First-principles data

Au(100)/1L-ZrSe3 contact / r2SCAN+rVV10 (remark: the sheet didn't stay whole) / unrelaxed work of separation: 1.06 J/m² / spacing: 2.57 Å / work function of the contact: 5.16 eV / change of vacuum level on adding the sheet: -0.0690 eV
Pb(110)/1L-WS2 contact / r2SCAN+rVV10 / unrelaxed work of separation: 0.396 J/m² / spacing: 3.075 Å / work function of the contact: 3.744 eV / change of vacuum level on adding the sheet: 0.493 eV
monolayer WSe2 on Sn(101) / r2SCAN+rVV10 / unrelaxed work of separation: 0.360 J/m² / spacing: 3.19 Å / work function of the contact: 4.36 eV / change of vacuum level on adding the sheet: 0.0713 eV
monolayer MoSSe (Se side down) on CoSi2(111) / r2SCAN+rVV10 / unrelaxed work of separation: 0.394 J/m² / spacing: 3.118 Å / work function of the contact: 5.280 eV / change of vacuum level on adding the sheet: 0.471 eV
Mg(10-10)/1L-WSi2N4 contact / r2SCAN+rVV10 / unrelaxed work of separation: 0.235 J/m² / spacing: 3.50 Å / work function of the contact: 3.68 eV / change of vacuum level on adding the sheet: -0.380 eV
Mo(111)/1L-MoS2 contact / r2SCAN+rVV10 / unrelaxed work of separation: 2.294 J/m² / spacing: 1.792 Å / work function of the contact: 4.000 eV / change of vacuum level on adding the sheet: 0.890 eV
TaS2/1L-SnS2 contact / r2SCAN+rVV10 / unrelaxed work of separation: 0.242 J/m² / spacing: 3.314 Å / work function of the contact: 6.128 eV / change of vacuum level on adding the sheet: -0.096 eV
HfN(100)/1L-GaTe contact / r2SCAN+rVV10 / unrelaxed work of separation: 1.09 J/m² / spacing: 3.01 Å / work function of the contact: 2.29 eV / change of vacuum level on adding the sheet: 1.69 eV
monolayer α-In2Se3 (octahedral In down) on TiSe2 / r2SCAN+rVV10 / unrelaxed work of separation: 0.245 J/m² / spacing: 3.37 Å / work function of the contact: 5.53 eV / change of vacuum level on adding the sheet: -1.38 eV
monolayer α-In2Se3 (tetrahedral In down) on graphite / r2SCAN+rVV10 / unrelaxed work of separation: 0.272 J/m² / spacing: 3.46 Å / work function of the contact: 4.28 eV / change of vacuum level on adding the sheet: 1.58 eV
Tl(10-10)/1L-GaSe contact / r2SCAN+rVV10 / unrelaxed work of separation: 0.320 J/m² / spacing: 3.11 Å / work function of the contact: 3.67 eV / change of vacuum level on adding the sheet: 0.193 eV
VS2/1L-MoS2 contact / r2SCAN+rVV10 / unrelaxed work of separation: 0.367 J/m² / spacing: 3.08 Å / work function of the contact: 5.67 eV / change of vacuum level on adding the sheet: -0.114 eV